First-principles data

## Cs3Cd2PuBr9 (space group P-3m1)
r²SCAN+U results
net moment per formula unit: 0.00 μB

## Ra<sub>3</sub>GaN<sub>3</sub> (space group P6<sub>3</sub>/m)
r2SCAN meta-GGA results
magnetic moment per formula unit: 0.00 μB

## Co<sub>2</sub>Pd<sub>2</sub>Cu<sub>3</sub> (space group Imm2)
DFT (PBEsol) results
remark: another spin order may be lower
net moment m per formula unit: 4.03 μ_B

## ThMnNiGe2 (space group P42/mmc)
r2SCAN meta-GGA results
total spin moment per formula unit: 3.64 μB